BaCaBi in P4/nmm / r2SCAN+rVV10 / Ba local moment 0.16 μB / Ca local moment 0.20 μB
Li$_3$La$_3$Pd$_2$PtSi$_3$ in Imm2 / r2SCAN meta-GGA / atomic volume 19 Å^3/atom
KTaSe$_3$ in Pnma / DD-RSH-CAM with spin-orbit coupling / calculated lowest direct band-to-band transition energy minus band gap in DD-RSH-CAM 0.19 eV
ScIn$_2$Se$_4$ in R$\bar{3}$m, scheme: MBD-FI, parts: layers / the tool for HSE06 with many-body dispersion / E$_{exf}$ (HSE06, no dispersion) 1.0 meV/Å²
La$_6$YTe$_8$ in Fm$\bar{3}$m / r2SCAN+rVV10 / ΔH$_f$ -1.8 eV atom⁻¹
SrPt$_2$GaAl in I$\bar{4}$m2, (100) surface plane, 10.5 Å thick film / r2SCAN+SOC / vacuum work function 3.7 eV
Li$_3$BrICl in Cc / GGA-PBEsol / compression modulus 20 GPa
La$_2$Ir$_3$AlSi$_4$ in P$\bar{4}$m2 / r2SCAN meta-GGA / density of states at the Fermi energy including spin-orbit interaction 0.56 per eV per atom / cohesion energy calculated with SO coupling 5.86 eV atom⁻¹
Ti$_3$Te$_2$ in I4/mmm / r2SCAN+rVV10 / magnetic moment per atom 0.0 μB/atom
Sm$_3$GaO$_6$ in Cmc2$_1$ / HSE06 hybrid DFT / high-frequency dielectric constant 3.76 / index of refraction (n) 1.94 / refractive index anisotropy (Δn) 0.031 / reflectivity below the band gap 0.102 / electronic polarizability α$_e$ 16.3 Å³ per formula unit
CsSbBr6 in C2/m / r2SCAN+rVV10 / electron effective mass m$_e$* at 19° from the (001) normal 0.33 m_0 / conduction-band effective mass along b 0.67 m_0 / electron effective mass along a direction 19° from [100] 0.74 m_0
Ca$_5$Cu$_2$ in C2/c / r2SCAN meta-GGA / shortest Ca–Cu bond length 2.94 Å